Simulation summary

crystal	symmetry	theory	magnon bandwidth [meV]
SmRu2	P63/mmc	r²SCAN	348